HSE06 + spin-orbit coupling gives valence-band holes in rhombohedral CdGa4As4S [No. 160] a Seebeck coefficient at 300 K and a carrier concentration of 1e+18 cm⁻³ of 364 μV/K, a Seebeck coefficient at 300 K and a carrier concentration of 1e+19 cm⁻³ of 178 μV/K and a Seebeck coefficient at 300 K and a carrier concentration of 1e+20 cm⁻³ of 67 μV/K.
HSE06 + spin-orbit coupling predicts that orthorhombic Cd2ZnO3 [No. 44] has an undoped electrical conductivity over relaxation time at 900 K of 0.0041 ×10¹⁸ per Ω m s.
r²SCAN predicts that Ba2ZnOsO6 [Fm-3m] has a Curie temperature of 147 K, a mean-field ordering temperature of 193 K, a Weiss constant θ of 193 K and a spin wave (SW) bandwidth W_SW of 71 meV.
r²SCAN gives AgAsS [Pnma] a stiffness coefficient c11 of 87.3 GPa, a stiffness coefficient c12 of 34.6 GPa, a stiffness coefficient c13 of 55.5 GPa, a stiffness coefficient c22 of 63.3 GPa, a stiffness coefficient c23 of 41.5 GPa and a stiffness coefficient c33 of 77.2 GPa.
r²SCAN predicts that monoclinic LaMg3Ge2 [No. 12] has a ρλ along the worst axis of 38.3 ×10⁻¹⁶ Ω m².
r²SCAN predicts that monoclinic Sc3SiSe2 [No. 15] has a mass density of 4.33 g/cm³, an energy relative to the most stable decomposition products of -4 meV/atom, a cohesive energy E_c of 5.18 eV per atom and a density of states at the Fermi level of 0.31 per eV per atom.
HSE06 + spin-orbit coupling predicts that electron transport in tetragonal ThSiS [No. 139] has a Seebeck coefficient at 600 K and a carrier concentration of 1e+18 cm⁻³ of 70 μV/K, a Seebeck coefficient at 600 K and a carrier concentration of 1e+19 cm⁻³ of 70 μV/K, a Seebeck coefficient at 600 K and a carrier concentration of 1e+20 cm⁻³ of 67 μV/K and a Seebeck coefficient at 600 K and a carrier concentration of 1e+21 cm⁻³ of -63 μV/K.
r²SCAN gives a neutral missing Ga atom in orthorhombic Mg5Ga2 [No. 72] (Ga-rich conditions) a defect formation energy without geometry optimisation of 1.49 eV.
r²SCAN predicts that orthorhombic Ba3AlO4 [No. 62] has a root-mean-square displacement of oxygen atoms along a at 298 K of 0.113 Å, a u_rms(O) along b at 298 K of 0.107 Å and a r.m.s. amplitude of thermal vibration of O along the c-axis at T = 298 K of 0.115 Å.
r2SCAN+rVV10 gives Ag2CdSiTeS3 [Cm] a magnetization M of 0.00 Bohr magnetons per atom.
r²SCAN gives orthorhombic BaZn2(BO3)2 [No. 19] (temperature: 300 K) a 50% thermal conductivity accumulation frequency at 100 nm grain size of 43 cm-1 and a 90% thermal conductivity accumulation frequency at 100 nm grain size of 138 cm-1.
HSE06 + spin-orbit coupling predicts that the interface of HgMgS (Hg fraction 0.125) with ZnS0.5Se0.1875Te0.3125 (substrate: ZnSe(001)) has a CBO (ZnS0.5Se0.1875Te0.3125 relative to Hg0.125Mg0.875S) of 0.296 eV, a VBO (Hg0.125Mg0.875S relative to ZnS0.5Se0.1875Te0.3125) of -1.458 eV, a calculated band gap E_g of Hg0.125Mg0.875S of 3.415 eV and a calculated band gap E_g of ZnS0.5Se0.1875Te0.3125 of 2.253 eV.
r²SCAN predicts that orthorhombic CuGeAsS [No. 31] has a formation energy from the elements of -0.26 eV per atom.
r2SCAN+rVV10 gives Fm-3m ZrB12(110) on P-6m2 WC(10-10) a work of separation (WoS) of 4.46 J m⁻², a minimum distance across the interface d_min of 1.58 Å and a contact potential across the interface of -0.28 eV.
r²SCAN gives monoclinic Ba3Pt2Zn2As4 [No. 12] a formation energy from the elements of -0.91 eV per atom.
rVV10 gives a two-dimensional crystal of rhombohedral CoSe [No. 166] (4 ML) a cleavage energy of 0.47 J m⁻².
r²SCAN predicts that orthorhombic SrAlF5 [No. 19] has a m_e* along b of 0.51 m_0, an electron effective mass along a of 0.53 m_0 and a m_e*[001] of 0.53 m_0.
HSE06 + spin-orbit coupling gives electron transport in cubic antiperovskite Ba3SnO a max. power factor/τ (Seebeck magnitude ≥ 100 μV/K, T = 600 K) of 9.6 ×10¹⁰ W/(m K² s) and a max. power factor/τ (Seebeck magnitude ≥ 100 μV/K, T = 900 K) of 25 ×10¹⁰ W/(m K² s).
r²SCAN gives monoclinic V2Rh5Pt5 [No. 12] a stiffness coefficient c11 of 411 GPa, a stiffness coefficient c12 of 215 GPa, a stiffness coefficient c13 of 194 GPa, a stiffness coefficient c22 of 405 GPa, a stiffness coefficient c23 of 212 GPa and a stiffness coefficient c33 of 408 GPa.
r2SCAN+rVV10 predicts that Fd-3m HfW2(110) on Fm-3m Cu(110), fit 4 has a work of separation (WoS) of 4.11 J m⁻², a minimum distance across the interface d_min of 2.36 Å and a contact potential across the interface of -0.824 eV.
PBEsol+DMFT predicts that monoclinic TiVMoSnS8 [No. 10] has a maximum dynamically screened moment of a d shell in the paramagnetic state of 0.978 Bohr magnetons, a highest instantaneous on-site magnetic moment of the d electrons of 1.918 Bohr magnetons and a mass enhancement factor of 1.730.
r²SCAN gives the (111) surface of Cu3In7 [Im-3m] a work function of 4.02 eV.
HSE gives K3La3TiS8 [R-3m] a calculated band gap of 2.48 eV.
r2SCAN+rVV10 gives non-crystalline Sn-Al-O (cation ratio Sn:Al = 60:40) (remark: a learned potential made the glass) a harmonic heat capacity at 100 K of 0.160 J/(g K), a harmonic heat capacity at 150 K of 0.257 J/(g K), a harmonic heat capacity at 200 K of 0.338 J/(g K), a harmonic heat capacity at 250 K of 0.401 J/(g K), a harmonic heat capacity at 300 K of 0.449 J/(g K) and a harmonic heat capacity at 400 K of 0.512 J/(g K).
r²SCAN gives monoclinic Cu2F5 [No. 15] (temperature: 300 K) a median group velocity of heat-carrying phonons along the direction of lowest thermal conductivity of 1.7 km/s and a median phonon lifetime (heat-carrying modes, minimum-κ direction) of 8.3 ps.
GGA-PBEsol gives orthorhombic IrSn2Pb2 [No. 30] a formation energy from the elements of -0.08 eV per atom.
r²SCAN gives the (10-10) facet of trigonal LiMgPt2Al2 [No. 164] a work function of 3.04 eV.
r2SCAN+rVV10 with HSE06 band edges gives a missing Te atom in rhombohedral ordered Cd0.8Zn0.2Te [No. 160] (3a (0, 0, 0.15)) (remark: further charges may be stable) a charge-state transition level (2+/0) referenced to the VBM of 0.82 eV, a charge-state transition level (2+/0) under the CBM of 0.75 eV, a charge-state transition level (0/-) referenced to the VBM of 1.56 eV and a charge-state transition level (0/-) under the CBM of 0.02 eV.
r2SCAN + spin-orbit coupling predicts that orthorhombic Cr2NiPd6 [No. 69] has a Ni orbital moment for magnetization along the b axis of 0.046 Bohr magnetons.
r²SCAN predicts that Ca2CuIn [Pnma] has a mass density of 3.90 g/cm³, an energy relative to the most stable decomposition products of 46 meV/atom, a cohesive energy E_c of 2.94 eV per atom and a density of states at the Fermi level of 0.77 per eV per atom.
r²SCAN gives amorphous iron-silicon-boron (64 at.% Fe, 14 at.% Si and 22 at.% B) (remark: a learned potential made the glass) a ρ of 6.76 g/cm³.
r²SCAN predicts that ScP5 [P21/m] has an energy spacing of the two uppermost valence bands of 0.07 eV.